DFT results

Crystal  Space group  System  Functional  Remark  Formation energy [eV per atom]
BaZn3O4  P6_522, no. 179  -  r²SCAN  -  -1.86
TlHfTe2  P-3m1, no. 164  -  r²SCAN+rVV10  -  -0.73
MgMnWO6  P4_2nm, no. 102  -  r²SCAN+U  -  -2.29
Hf2VS3Se3  Cm, no. 8  2D slab, 1L nanosheet  HSE06+D3(BJ)  doubtful: it includes the strain energy of another functional's geometry  -1.27
TaNbSb2  C2/m  -  r²SCAN+rVV10  -  -0.29
Rb2PdSe2  Immm  -  r²SCAN+rVV10  -  -1.05
BaSrBiScO6  I-4, no. 82  -  r²SCAN  -  -2.66
KTi6Bi2  P4/mmm  -  r²SCAN  -  -0.11
V3AlN  Cmcm, no. 63  -  DFT-LDA  doubtful: it includes the strain energy of another functional's geometry  -0.80
Bi2GeS4  R-3m, no. 166  -  HSE06+D3  -  -0.33
Sb5Se4  I4/m, no. 87  -  r²SCAN+D3(BJ)  -  0.04
La4PN2  Cmcm  -  r²SCAN  -  -1.36
Pb4ZnS4Te  I4/m, no. 87  -  HSE  doubtful: it includes the strain energy of another functional's geometry  -0.47
Cs2ZrAs2O6  P-3m1  -  r²SCAN  -  -2.17
PbHgO3  R-3c, no. 167  -  r²SCAN  -  -0.71
Na3WH8  I-42m, no. 121  -  r²SCAN  -  -0.22